compound, symmetry, system, theory, remark, result
orthorhombic GeAsTe2, No. 47, -, r2SCAN+rVV10, -, C44 13.1 GPa; C55 12.7 GPa; C66 63.8 GPa
monoclinic Mn5SrCl12, No. 12, -, r2SCAN+U+rVV10 shifted to the HSE06 gap, -, lowest photon energy with direct absorption coefficient α_dir ≥ 1 μm⁻¹ 5.51 eV; theoretical absorption onset relative to the band gap 0.78 eV; lowest photon energy with direct absorption coefficient α_dir ≥ 10 μm⁻¹ 6.58 eV; direct optical absorption coefficient α at λ = 589 nm 0.00 per μm; limiting efficiency of a 0.5-micrometre-thick solar cell based on the direct absorption spectrum 0.0 %
GaMo4Te4Se4, F-43m, -, r2SCAN meta-GGA, "has imaginary modes; may be too low, without LO-TO splitting", max. phonon frequency 328 cm^-1
tetragonal AlTiFe2, No. 123, -, r2SCAN meta-GGA, -, perceptual lightness L* 76; colour parameter a* -1; colour coordinate b* 0.00; C*ab 1
hexagonal Ni2As, No. 189, "(21-31) facet, spin polarization neglected", r2SCAN meta-GGA, -, surface energy σ 1.02 J m-2
monoclinic Ba6ON2F3, No. 12, -, r2SCAN meta-GGA, -, Im ε_inter at ħω = 3 eV 1.8; Im ε_inter at ħω = 5 eV 4.0
hexagonal Mn2AcH6, No. 191, -, r2SCAN meta-GGA, -, absolute local spin moment on Mn including SOC 2.71 μ_B
C3H5N9, P-1, at 3 GPa, HSE06+D3(BJ), -, theoretical Eg (direct) 4.417 eV
rhombohedral Sn2HfSe6, No. 148, -, vdW-DF-cx, -, density of electronic states g(E) within roughly 0.4 eV on either side of the Fermi level 0.320 states/eV per atom
hexagonal Al3Zn2La, No. 191, -, r2SCAN meta-GGA, -, real relative permittivity (n² − k²) at 633 nm -6.9; imaginary part of the dielectric constant at a wavelength of 633 nm 24
tetragonal Co2B, No. 140, "Ni-on-Co substitution, on 1 of 16 sublattice sites", DFT (PBEsol), -, a-axis lattice constant 4.908 Å; lattice constant c 4.178 Å; mean dopant-site bond length (CN = 15) 2.436 Å; change in cell volume per atom 0.051 %
monoclinic Ga4Au2Sc3, No. 12, -, r2SCAN meta-GGA, -, electron occupation of the 3d subshell per scandium atom 1.8; occupied Sc 3d band centre relative to EF -2.30 eV; electron occupation of the 5d subshell per gold atom 9.5; occupied Au 5d band centre relative to EF -5.53 eV; electron occupation of the 4s subshell per gallium atom 1.1; occupied Ga 4s band centre relative to EF -7.25 eV
orthorhombic FeCu2GeS4, No. 31, -, HSE06 hybrid DFT, -, theoretical lowest direct bandgap 2.08 eV
orthorhombic FeCs2O4, No. 62, -, r2SCAN+U, -, compression modulus 26 GPa
orthorhombic Cu2V5Ta5, No. 47, "(1,1) superlattice", DFT (PBEsol), -, "density of electronic states g(E) within roughly 0.4 eV on either side of the Fermi level 1.204 states/eV per atom; Voigt–Reuss–Hill shear modulus 51.55 GPa; Hill-averaged Young's modulus 142.0 GPa; Voigt-Reuss-Hill Poisson ratio ν_VRH 0.377; speed of sound (longitudinal, polycrystalline) 4.672 km s⁻¹; vt (polycrystal) 2.075 km s⁻¹"
RbBe2F5, C2, -, HSE06 hybrid DFT, -, theoretical lowest direct bandgap 9.60 eV; theoretical band gap with SOC 9.59 eV